According to r²SCAN, a TiRe/ZnO(0001̄) Schottky contact has an interface energy of -1.61 J/m².